Simulation summary

With r2SCAN, we obtain for tricopper antimonide (Cu3Sb) (P63/mmc, hexagonal) an E_form of 0.09 eV/atom. Experiment gives Cu3Sb (phase not stated) a formation enthalpy of -0.0271 eV/atom (298 K). Calculations on 87R-silicon carbide with r2SCAN yield a hydrostatic pressure coefficient of the energy gap of 0.3 meV/GPa, a calculated slope of Eg versus the natural logarithm of volume of -0.07 eV, a calculated dE_g^dir/d ln V of -0.31 eV and an incompressibility K of 228 GPa. Measurements on SiC (3C, F-43m) find a pressure slope of the gap of -3.4 meV/GPa (from re-analysis of measured pressure data). Measurements on SiC (β (cubic), F-43m) find a bulk modulus of 224 GPa.